Na17CaMg18IrBi17 (space group P4mm, no. 99); r²SCAN+rVV10; conventional cell volume 1508 Å³; number of formula units Z 1
ZrSb (space group P213, no. 198); r²SCAN; conventional cell volume (8 atoms) 182.6 Å³; volume per atom 22.83 Å³
PtZnGe2 (space group P-3m1); LDA; conventional cell volume 68.81 Å³; number of formula units Z 1; volume per atom 17.20 Å³
Co3NiB2 (space group Fmm2, no. 42); PET-OMat-S (machine-learned potential); conventional cell volume (Z = 4) 207.8 Å³
Sc5Ag4Si (space group P4/mmm, no. 123); r²SCAN+SOC; conventional cell volume (10 atoms) 195.2 Å³; volume per atom 19.52 Å³
SrYAlTiO6 (space group P42/n); r²SCAN; conventional cell volume (Z = 4) 439.2 Å³; volume per atom 10.98 Å³
CaCdAg4 (space group F-43m, no. 216); PBEsol; conventional cell volume (24 atoms) 473.0 Å³
RuS2 (space group Pnnm); MACE-MPA-0 (machine-learned potential); conventional cell volume (Z = 2) 94.15 Å³
Mg3Sc4Al (space group P4/mmm); PET-MAD-S 1.6 (machine-learned potential); conventional cell volume 177.6 Å³; number of formula units Z 1
Ni2Cu3 (space group R-3m, no. 166); SevenNet-l3i5 (machine-learned potential); conventional cell volume (hexagonal axes) 170.8 Å³; number of atoms in the cell 15
HfPtS4 (space group P2/m, no. 10); vdW-DF-C09; conventional cell volume 117.8 Å³; number of atoms in the cell 6
TiTa4Mo (space group C2/m, no. 12); PBEsol; conventional cell volume 203.9 Å³; number of formula units Z 2; volume per atom 16.99 Å³
MgMn4Ge3 (space group Cmmm, no. 65); r²SCAN; conventional cell volume 265.4 Å³; number of formula units Z 2; volume per atom 16.59 Å³
In2NAs (space group P3m1, no. 156); PBE; conventional cell volume (8 atoms) 177.8 Å³
ZrAg (space group R-3m); PBEsol; conventional cell volume (hexagonal axes, Z = 3) 115.2 Å³
Ca3Au2 (space group P-3m1, no. 164); r²SCAN+SOC; conventional cell volume (5 atoms) 137.5 Å³
V4C2GaSn (space group P-6m2); r²SCAN; conventional cell volume (8 atoms) 100.3 Å³
HfGe2N4 (space group Fd-3m, no. 227); PBE; conventional cell volume 639.5 Å³; number of atoms in the cell 56; volume per atom 11.42 Å³
Pr2Cr21C6 (space group Fm-3m, no. 225); PBE; conventional cell volume (Z = 4) 1285 Å³
NiReS4 (space group Cmmm, no. 65); PBEsol; conventional cell volume 199.2 Å³; number of atoms in the cell 12
strontium zirconium oxide (SrZrO3) (space group Pnma, no. 62); rigid-ion Morse (force field); conventional cell volume 280.5 Å³; number of atoms in the cell 20
Cu3Ga (space group P63/mmc); PET-OMAD-S (machine-learned potential); conventional cell volume (8 atoms) 96.08 Å³
PtMn2 (space group Immm, no. 71); PBE (remark: not the ground state); conventional cell volume (Z = 2) 89.30 Å³
ZnPbP2 (space group I-42d, no. 122); SevenNet-l3i5+D3(BJ) (machine-learned potential); conventional cell volume (Z = 4) 383.6 Å³; volume per atom 23.98 Å³
Zr3GaC (space group Cmcm, no. 63); r²SCAN; conventional cell volume 356.4 Å³; number of formula units Z 4; volume per atom 17.82 Å³
CeU2O6 (space group P-3m1, no. 164); r²SCAN+U; conventional cell volume (9 atoms) 122.6 Å³
TaRhCu (space group Cmcm, no. 63); r²SCAN; conventional cell volume 175.3 Å³; number of formula units Z 4
Ca2IrPtZn (space group Imm2, no. 44); r²SCAN; conventional cell volume 204.8 Å³; number of atoms in the cell 10
RhPt (space group R-3m, no. 166); PBE; conventional cell volume (hexagonal axes, Z = 3) 88.89 Å³
RhCo6Ni5 (space group P3m1, no. 156); PBE; conventional cell volume (Z = 1) 135.3 Å³
Ce2EuO4 (space group Fd-3m, no. 227); r²SCAN; conventional cell volume 1039 Å³; number of atoms in the cell 56
CrPdAu6 (space group P4/mmm, no. 123); r²SCAN; conventional cell volume (8 atoms) 135.7 Å³